Computed values

Formula	Space group	Case	Functional	Remark	Result	experiment
Mg2Rh4In2B	I4/mmm	-	DFT (r2SCAN)	-	ρλ figure of merit along the worst transport axis 19.3 ×10⁻¹⁶ Ω m²	-
BaZnSiS4	Fdd2	-	r2SCAN + spin-orbit coupling	-	VB spin splitting 0.00 meV; energy separation of the spin-split conduction bands 0.00 meV	-
HfPdGe	P21/m	-	DFT (r2SCAN)	-	modulus of elasticity in shear 82.6 GPa; E-modulus 213 GPa; Poisson's ratio (μ) 0.29; mass per unit volume 11.8 g/cm³; hydrostatic bulk modulus 169 GPa; A^U 0.11	-
BaCu2Si	R3m	-	r2SCAN+rVV10	-	formation energy from the elements -0.25 eV atom⁻¹	-
Ca2YNbO6	P21/c	-	r2SCAN shifted to the HSE06 gap	-	long-wavelength limit of the optical refractive index n∞ 2.01; optical dielectric constant 4.06; real refractive index (589 nm) 2.06; long-wavelength refractive-index anisotropy 0.021; birefringence value (Δn) at λ = 589 nm 0.023; Abbe number 32	-
SrAl2O4	Pnma	-	r2SCAN+D3(BJ)	without LO-TO splitting	highest optical phonon frequency at Γ 782 cm-1	-
(010)-oriented LaTaO4 surface	C2/c	terminated by 2 O, with La beneath	DFT (r2SCAN)	-	specific surface energy 0.69 J/m2	-
Sc2MgRh4Ga	R-3m	-	DFT (r2SCAN)	-	per-atom electron population of the occupied Sc(3d) states 1.8; EF-referenced center of mass of the occupied Sc 3d partial DOS -2.52 eV; per-atom electron population of the occupied Rh(4d) states 8.5; EF-referenced center of mass of the occupied Rh 4d partial DOS -2.37 eV; per-atom electron population of the occupied Ga(4s) states 1.2; EF-referenced center of mass of the occupied Ga 4s partial DOS -6.97 eV	-
PaOsPO	P4/nmm	-	DFT (r2SCAN)	-	hull distance 0.0 meV per atom; cohesive energy 7.19 eV atom⁻¹; mass per unit volume 12.87 g/cm³; spin-orbit-corrected formation energy per atom -2.014 eV atom⁻¹	-
CaScPt2Zn2	P-3m1	-	DFT (r2SCAN)	-	Vzz(Ca) -2.08 ×10²¹ V/m²; EFG asymmetry (Ca) 0.00; magnitude of e²qQ/h at the Ca site 2.05 MHz; highest ν_NQR(Ca) 0.440 MHz; Vzz(Zn) 7.99 ×10²¹ V/m²; EFG asymmetry (Zn) 0.00	-
ReSTe	P-1	-	TASK	-	calculated E_gap 1.03 eV	-
CdSe(0001) contacted by Pt	-	-	r2SCAN with HSE06 band edges	this method failed a lab check: a barrier's change between two contacts on one III–V crystal; this method failed a lab check: a barrier's change between two nitrides or other such compounds on Si or Ge	n-type Schottky barrier height -0.251 eV; p-type Schottky barrier height 1.67 eV	Pt on CdSe: Schottky barrier for electrons = 0.37 eV (298 K, vacuum-cleaved surface, photoresponse)
NaCu2Ta4O12	Immm	-	DFT (r2SCAN)	-	bulk modulus B 190 GPa	-
SnBrCl	Pnma	-	r2SCAN+rVV10	-	formation energy from the elements -1.04 eV atom⁻¹	-
Fe3S4	Fd-3m	at 5 gigapascals	DFT (r2SCAN)	doubtful: the run may have ended in a false, metastable or unconverged electronic or spin state	magnetic moment 0.85 Bohr magnetons per atom	-
MgAg2GeSe4	I-4	-	r2SCAN+D3(BJ)-ATM	-	formation energy from the elements -0.53 eV atom⁻¹	-